Simulation summary

At the DFT (r2SCAN) level, Zr6GaSn2 (P-62m, No. 189) shows an energy above hull of 0.0 meV/atom, a cohesive energy of 5.40 eV/atom, a states at Fermi level of 0.69 per eV per atom, an unenhanced Sommerfeld coefficient of 14.67 mJ/(mol K²), a density of 7.08 g/cm³ and a formation energy with spin-orbit coupling of -0.569 eV/atom.
According to DFT (r2SCAN), La3Rh2Zn9 (Immm, No. 71) has an energy above hull of 65 meV/atom, a cohesive energy of 3.01 eV/atom, a states at Fermi level of 0.49 per eV per atom, an unenhanced Sommerfeld coefficient of 16.2 mJ/(mol K²) and a density of 7.63 g/cm³.
At the DFT (r2SCAN) level, Ca2Pd4Ga3 (Cmce, No. 64) shows an energy above hull of 5 meV/atom, a cohesive energy of 4.03 eV/atom, a states at Fermi level of 0.38 per eV per atom, an unenhanced Sommerfeld coefficient of 8.01 mJ/(mol K²) and a density of 7.36 g/cm³.
According to r2SCAN+rVV10, CoSeI (Pmmn, No. 59) has an energy above hull of 70 meV/atom, a cohesive energy of 3.29 eV/atom, a states at Fermi level of 0.27 per eV per atom, an unenhanced Sommerfeld coefficient of 1.95 mJ/(mol K²), a density of 6.12 g/cm³ and a formation energy with spin-orbit coupling of -0.237 eV/atom.
At the DFT (r2SCAN) level, Ba4PdAu (P4/mmm, No. 123) shows an energy above hull of 31 meV/atom, a cohesive energy of 3.09 eV/atom, a states at Fermi level of 0.63 per eV per atom, an unenhanced Sommerfeld coefficient of 8.94 mJ/(mol K²), a density of 5.87 g/cm³ and a formation energy with spin-orbit coupling of -0.480 eV/atom.
At the DFT (r2SCAN) level, Fe5CoAl6 (P2/m, No. 10) shows an energy above hull of 48 meV/atom, a cohesive energy of 4.38 eV/atom, a states at Fermi level of 0.48 per eV per atom, an unenhanced Sommerfeld coefficient of 13.6 mJ/(mol K²) and a density of 5.61 g/cm³.
According to DFT (r2SCAN), CrFe7 (Fm-3m) has an energy above hull of 160 meV/atom, a cohesive energy of 4.36 eV/atom, a states at Fermi level of 0.78 per eV per atom, an unenhanced Sommerfeld coefficient of 14.64 mJ/(mol K²) and a density of 7.56 g/cm³.
At the DFT (r2SCAN) level, CaMgGa3 (I-4m2) shows an energy above hull of 0.0 meV/atom, a cohesive energy of 2.90 eV/atom, a states at Fermi level of 0.21 per eV per atom, an unenhanced Sommerfeld coefficient of 2.50 mJ/(mol K²) and a density of 4.40 g/cm³.
At the DFT (r2SCAN) level, Sc2Ir4AlSi3 (P-4m2, No. 115) shows an energy above hull of 84 meV/atom, a cohesive energy of 6.44 eV/atom, a states at Fermi level of 0.64 per eV per atom, an unenhanced Sommerfeld coefficient of 15.2 mJ/(mol K²), a density of 10.06 g/cm³ and a formation energy with spin-orbit coupling of -1.011 eV/atom.
According to DFT (r2SCAN), FePt2 (Cmcm, No. 63) has an energy above hull of 36 meV/atom, a cohesive energy of 5.62 eV/atom, a states at Fermi level of 0.53 per eV per atom, an unenhanced Sommerfeld coefficient of 3.72 mJ/(mol K²), a density of 17.01 g/cm³ and a formation energy with spin-orbit coupling of -0.258 eV/atom.
At the DFT (r2SCAN) level, SrCdSi (P63/mmc) shows an energy above hull of 0.0 meV/atom, a cohesive energy of 2.95 eV/atom, a states at Fermi level of 0.07 per eV per atom, an unenhanced Sommerfeld coefficient of 0.48 mJ/(mol K²) and a density of 4.76 g/cm³.
According to DFT (r2SCAN), Pd2AuAs (Cmcm, No. 63) has an energy above hull of 59 meV/atom, a cohesive energy of 3.84 eV/atom, a states at Fermi level of 0.27 per eV per atom, an unenhanced Sommerfeld coefficient of 2.60 mJ/(mol K²), a density of 12.4 g/cm³ and a formation energy with spin-orbit coupling of -0.215 eV/atom.
At the DFT (r2SCAN) level, NiRuRhPt (I-4m2) shows an energy above hull of 72 meV/atom, a cohesive energy of 5.52 eV/atom, a states at Fermi level of 0.95 per eV per atom, an unenhanced Sommerfeld coefficient of 8.96 mJ/(mol K²), a density of 14.31 g/cm³ and a formation energy with spin-orbit coupling of 0.001 eV/atom.
At the DFT (r2SCAN) level, Ta2W3Mo (Cmmm, No. 65) shows an energy above hull of 40 meV/atom, a cohesive energy of 7.68 eV/atom, a states at Fermi level of 0.41 per eV per atom, an unenhanced Sommerfeld coefficient of 5.76 mJ/(mol K²), a density of 17.01 g/cm³ and a formation energy with spin-orbit coupling of -0.099 eV/atom.
At the r2SCAN+rVV10 level, CrTc2O8 (C2/m, No. 12) shows an energy above hull of 40 meV/atom, a cohesive energy of 5.28 eV/atom, a states at Fermi level of 0.22 per eV per atom, an unenhanced Sommerfeld coefficient of 5.8 mJ/(mol K²) and a density of 4.24 g/cm³.
At the DFT (r2SCAN) level, Hf3Cu (Pm-3n, No. 223) shows an energy above hull of 193 meV/atom, a cohesive energy of 5.67 eV/atom, a states at Fermi level of 1.02 per eV per atom, an unenhanced Sommerfeld coefficient of 9.60 mJ/(mol K²), a density of 12.89 g/cm³ and a formation energy with spin-orbit coupling of 0.080 eV/atom.
According to DFT (r2SCAN), Ir2TaAl (I4/mmm, No. 139) has an energy above hull of 64 meV/atom, a cohesive energy of 7.29 eV/atom, a states at Fermi level of 0.18 per eV per atom, an unenhanced Sommerfeld coefficient of 1.72 mJ/(mol K²), a density of 16.42 g/cm³ and a formation energy with spin-orbit coupling of -0.832 eV/atom.
At the DFT (r2SCAN) level, CaZrTaIr2 (I-4m2, No. 119) shows an energy above hull of 10 meV/atom, a cohesive energy of 6.68 eV/atom, a states at Fermi level of 0.54 per eV per atom, an unenhanced Sommerfeld coefficient of 6.35 mJ/(mol K²), a density of 10.82 g/cm³ and a formation energy with spin-orbit coupling of -0.691 eV/atom.
According to r2SCAN+rVV10, LaCmPo6 (Amm2, No. 38) has an energy above hull of 2 meV/atom, a cohesive energy of 3.82 eV/atom, a states at Fermi level of 0.24 per eV per atom, an unenhanced Sommerfeld coefficient of 0.69 ×10⁻⁴ k_B/K per atom, a density of 9.82 g/cm³ and a net moment of 0.00 μB per formula unit.
According to DFT (r2SCAN), Rb2Mg3ScF12 (R-3m, No. 166) has an energy above hull of 59 meV/atom, a cohesive energy of 4.68 eV/atom, a states at Fermi level of 0.47 per eV per atom, an unenhanced Sommerfeld coefficient of 20.0 mJ/(mol K²) and a density of 3.07 g/cm³.
According to DFT (r2SCAN), KNpMoO6 (P-31c, No. 163) has an energy above hull of 144 meV/atom, a cohesive energy of 5.62 eV/atom, a states at Fermi level of 0.10 per eV per atom, an unenhanced Sommerfeld coefficient of 2.07 mJ/(mol K²), a density of 5.20 g/cm³ and a formation energy with spin-orbit coupling of -2.548 eV/atom.
According to DFT (r2SCAN), YPt4Au8 (I4/mmm, No. 139) has an energy above hull of 112 meV/atom, a cohesive energy of 4.42 eV/atom, a states at Fermi level of 0.37 per eV per atom, an unenhanced Sommerfeld coefficient of 11.4 mJ/(mol K²), a density of 16.96 g/cm³ and a formation energy with spin-orbit coupling of -0.244 eV/atom.
According to DFT (r2SCAN), Hf6VBi2 (P-62m) has an energy above hull of 55 meV/atom, a cohesive energy of 5.42 eV/atom, a states at Fermi level of 0.51 per eV per atom, an unenhanced Sommerfeld coefficient of 10.89 mJ/(mol K²), a density of 12.88 g/cm³ and a formation energy with spin-orbit coupling of -0.136 eV/atom.
At the DFT (r2SCAN) level, Zr8C3As2N3 (P-3m1, No. 164) shows an energy above hull of 97 meV/atom, a cohesive energy of 6.92 eV/atom, a states at Fermi level of 0.21 per eV per atom, an unenhanced Sommerfeld coefficient of 8.0 mJ/(mol K²) and a density of 6.95 g/cm³.
According to DFT (r2SCAN), Sc2InSe4 (Cmcm) has an energy above hull of 111 meV/atom, a cohesive energy of 4.43 eV/atom, a states at Fermi level of 0.29 per eV per atom, an unenhanced Sommerfeld coefficient of 4.76 mJ/(mol K²) and a density of 5.19 g/cm³.
According to DFT (r2SCAN), HfZrNb2 (Cmm2, No. 35) has an energy above hull of 115 meV/atom, a cohesive energy of 6.13 eV/atom, a states at Fermi level of 1.37 per eV per atom, an unenhanced Sommerfeld coefficient of 12.88 mJ/(mol K²), a density of 9.31 g/cm³ and a formation energy with spin-orbit coupling of 0.102 eV/atom.
According to DFT (r2SCAN), MgZr2Rh4Zn (R-3m, No. 166) has an energy above hull of 3 meV/atom, a cohesive energy of 5.39 eV/atom, a states at Fermi level of 0.21 per eV per atom, an unenhanced Sommerfeld coefficient of 3.92 mJ/(mol K²) and a density of 9.03 g/cm³.
According to DFT (r2SCAN), Sc4MnRh5 (P4/mmm) has an energy above hull of 20 meV/atom, a cohesive energy of 5.61 eV/atom, a states at Fermi level of 0.24 per eV per atom, an unenhanced Sommerfeld coefficient of 5.6 mJ/(mol K²) and a density of 7.76 g/cm³.
According to DFT (r2SCAN), Ba2Pd4Zn3In (P-4m2, No. 115) has an energy above hull of 71 meV/atom, a cohesive energy of 3.30 eV/atom, a states at Fermi level of 0.46 per eV per atom, an unenhanced Sommerfeld coefficient of 10.9 mJ/(mol K²) and a density of 7.69 g/cm³.
According to DFT (r2SCAN), FeNiCu (P4/nmm, No. 129) has an energy above hull of 74 meV/atom, a cohesive energy of 4.40 eV/atom, a states at Fermi level of 0.77 per eV per atom, an unenhanced Sommerfeld coefficient of 5.43 mJ/(mol K²) and a density of 8.76 g/cm³.
At the DFT (r2SCAN) level, Pd2CuGe (Cmcm) shows an energy above hull of 75 meV/atom, a cohesive energy of 4.31 eV/atom, a states at Fermi level of 0.49 per eV per atom, an unenhanced Sommerfeld coefficient of 4.64 mJ/(mol K²) and a density of 10.3 g/cm³.
At the DFT (r2SCAN) level, TbCo3B2 (P6/mmm, No. 191) shows an energy above hull of 27 meV/atom, a states at Fermi level of 0.32 per eV per atom, an unenhanced Sommerfeld coefficient of 4.56 mJ/(mol K²), a density of 9.19 g/cm³ and a net moment without 4f moments of 0.00 μB per formula unit.